Computed values

La3B2N4 (Immm), (110) surface
functional: r²SCAN
r2SCAN-calculated oxygen adsorption energy ΔE_O: -3.05 eV